{"compound": "Sc8VSi7O28", "space_group": "Cm, #8", "method": "r2SCAN0", "remark": "the magnetic order is undecided", "net moment [μB/formula unit]": 1.00}
{"compound": "La2CrAlO6", "space_group": "R-3, #148", "method": "DFT-PBEsol", "remark": "other calculations of this phase find no net moment", "net moment [μB/formula unit]": 3.0}
{"compound": "CdTe (cadmium(II) telluride)", "space_group": "Pbca, #61", "method": "HSEsol", "net moment [μB/formula unit]": 0.00}
{"compound": "Cs3(O2)2", "space_group": "Fdd2, #43", "method": "r2SCAN+rVV10", "net moment [μB/formula unit]": 1.00}
{"compound": "Gd2Ni2O5", "space_group": "P4/mmm, #123", "method": "r2SCAN+U", "net moment [μB/formula unit]": 0.00}
{"compound": "Sr2NiWO6 (strontium nickel tungstate)", "space_group": "P4/mbm, #127", "method": "DFT (LDA)", "remark": "another spin order may be lower", "net moment [μB/formula unit]": 0.55}
{"compound": "YMnNi4", "space_group": "F-43m, #216", "method": "rMS-RPBEl", "net moment [μB/formula unit]": 5.57}
{"compound": "Ca3Cd(O2)4", "space_group": "P2, #3", "method": "DFT (r2SCAN)", "net moment [μB/formula unit]": 0.00}